DFT results

crystal, symmetry, case, method, result
BaGaAs, "Cm, monoclinic", -, r2SCAN+rVV10, density of states effective mass for electrons 0.81 m_e; effective conduction band density of states (300 K) 1.8e+19 cm⁻³; spacing of the two lowest CBs 0.54 eV; mh 0.65 m_e; hole DOS effective mass 0.69 m_e; NV (300 K) 1.4e+19 cm⁻³
CsSnSe₃, "P1̄, triclinic", "P-for-Se substitution, Wyckoff site 2i, x = 0.19, y = 0.62, z = 0.61", r2SCAN+rVV10 with HSE06 band edges, emission linewidth at 300 K for hole capture by the -1 charge state 0.34 eV
Ca₄PNSe, "Cmcm, orthorhombic", "(001) face, top layer a half-occupied layer of Ca, then Ca₂PNSe", DFT (r2SCAN), outward relaxation of surface Ca atoms relative to the slab center -0.36 Å
Rb₂KTlF₄, "P2/m, monoclinic", -, DFT (r2SCAN), Bader volume averaged over Rb sites 25.6 Å^3; Bader volume averaged over K sites 20.1 Å^3; Bader volume averaged over Tl sites 29.5 Å^3; Bader volume averaged over F sites 17.4 Å^3
Y₂Pt₄ZnSn₃, "P4̄m2, tetragonal", -, DFT (r2SCAN), N_4d(EF) of Y in states/(eV·Y atom) 0.69; N_5d(EF) of Pt in states/(eV·Pt atom) 0.39; N_3d(EF) of Zn in states/(eV·Zn atom) 0.010; N_5s(EF) of Sn in states/(eV·Sn atom) 0.028; N_5p(EF) of Sn in states/(eV·Sn atom) 0.38
SrCa₃O₄, "Pm3̄m, cubic", -, hybrid DFT (HSE06), calculated min. direct gap 5.01 eV; calculated SOC-corrected band gap 4.97 eV
ThNiAl₄Si₂, "P4/mmm, tetragonal", -, DFT (r2SCAN), colour parameter L* 81; CIELAB red-green coordinate a* -2; b* value 1; CIELAB chroma 3
NaTlIn2Br8, R32, -, r2SCAN+rVV10, in-plane (ab) electron effective mass 0.51 m_e; me*[001] 1.3 m_e